First-principles data

β1-NiZn by GGA-PBEsol → unit cell volume (2 atoms) 22.94 Å³
α-cristobalite SiO2 in P41212 by r²SCAN → unit cell volume (Z = 4) 171.8 Å³
AgInS2 (silver indium disulfide) in P-4m2, no. 115 by r²SCAN → unit cell volume 98.08 Å³, number of formula units Z 1
Hg4Sr3ZnO8 in R-3m, no. 166 by MACE-MPA-0+D3(BJ) (machine-learned potential) → unit cell volume (hexagonal axes) 896.6 Å³, number of atoms in the cell 48, volume per atom 18.68 Å³
MnFeCo2 in Fm-3m by r²SCAN → unit cell volume 184.0 Å³, number of formula units Z 4
LaIr2Zn4 in P42/mnm, no. 136 by r²SCAN → unit cell volume 240.7 Å³, number of formula units Z 2, volume per atom 17.19 Å³
ordered GaTe0.25Se0.75 in P-3m1, no. 164 by rev-vdW-DF2 → unit cell volume (16 atoms) 422.6 Å³
MgHgSe2 in P3m1, no. 156 by AM05 → unit cell volume 111.5 Å³, number of formula units Z 1
BeHgS2 in R3m, no. 160 by r²SCAN → unit cell volume (hexagonal axes, Z = 3) 235.6 Å³
Pd6Sn2As in P-62m, no. 189 by r²SCAN → unit cell volume (Z = 1) 148.9 Å³, volume per atom 16.54 Å³
TiTaCr in Imma, no. 74 by SevenNet-0 (machine-learned potential) → unit cell volume (Z = 4) 185.5 Å³
L10 NbIr by r²SCAN → unit cell volume (Z = 1) 31.68 Å³
CaSnSe2 in R-3m, no. 166 by r2SCAN+rVV10 → unit cell volume (hexagonal axes) 321.5 Å³, number of atoms in the cell 12, volume per atom 26.79 Å³
MgHg2S2Se in P3m1, no. 156 by MACE-MPA-0 (machine-learned potential) → unit cell volume (Z = 1) 162.8 Å³, volume per atom 27.14 Å³
Al2SeSBr2 in P-1 by SCAN+rVV10 → unit cell volume (Z = 2) 324.0 Å³
R-phase bismuth iron oxide by r²SCAN → unit cell volume (hexagonal axes) 373.5 Å³, number of atoms in the cell 30, volume per atom 12.45 Å³
PtAl3 in Cmcm, no. 63 by HSE → unit cell volume (16 atoms) 239.8 Å³
Ti4FeZn in P4/mmm, no. 123 by r²SCAN → unit cell volume (Z = 1) 90.36 Å³
FeCo2Ni5 in P2/m, no. 10 by PET-OMat-S (machine-learned potential) → unit cell volume 87.22 Å³, number of formula units Z 1
Ca4UO5 in R-3m, no. 166 by r2SCAN+U → unit cell volume (hexagonal axes, 30 atoms) 425.1 Å³
Ba7Cl2F12 in P-6 by r²SCAN → unit cell volume 408.2 Å³, number of formula units Z 1
NaTi2CAs in P4mm, no. 99 by MACE-MPA-0 (machine-learned potential) → unit cell volume 99.51 Å³, number of atoms in the cell 5
Pt3SSe5 in P31m, no. 157 by r2SCAN+D3(BJ) → unit cell volume 185.9 Å³, number of atoms in the cell 9
In3SbAs2 in P3m1 by AM05 → unit cell volume (6 atoms) 183.2 Å³